Formula & Space group & Method & Remark & C13 [GPa] & C33 [GPa] & C44 [GPa] & Hill-averaged Poisson ratio & Polycrystalline longitudinal sound velocity [km/s] & Isotropic aggregate VS [km/s] \\
\hline
Au2V & P6/mmm & r2SCAN & not the ground state; doubtful & 72.81 & 428.9 & 22.40 & 0.386 & 4.035 & 1.742 \\